Computed values

At the r²SCAN+D3(BJ) level, Ta4Pt in Fmmm shows a volume of the unit cell (20 atoms) of 343.7 Å³.